Computed values

1. monoclinic TaV2N (C2/m): DFT (r2SCAN) quadrupole coupling size (V) 3.51 MHz, highest NQR line (V) 0.737 MHz, field gradient Vzz (N) -1.13 ×10²¹ V/m², field gradient's asymmetry (N) 0.21, quadrupole coupling size (N) 0.558 MHz, highest NQR line (N) 0.448 MHz